Crystal & Space group & System & Functional & net magnetic moment μ [μB per atom] \\
\hline
BaFe(PO4)F2 & P21/c & - & r2SCAN+U & 0.0 \\
Cu₂MnGeSe₄ & I4̄2m, no. 121 & - & DFT (r2SCAN) & 0.0 \\
ScNiCr₂O₆ & R3, no. 146 & -3.6% [112̄0] uniaxial strain & hybrid DFT (HSE06) & 0.3 \\
NbWS₄ & P6̄m2, no. 187 & - & DFT (r2SCAN) & 0.0 \\
MnFeAs₄ & P2/m, no. 10 & - & rVV10 & 0.2 \\
Pt3Fe3Cu2 & Cmmm & on the lattice of Ni3Fe3Cu2 & hybrid DFT (HSE06) & 1.3 \\
MnCo₂Ga₄ & Cmmm, no. 65 & - & DFT (r2SCAN) & 0.0 \\
tavorite-type iron(III) sulfate fluoride & C2/c, no. 15 & - & r2SCAN+U & 0.0 \\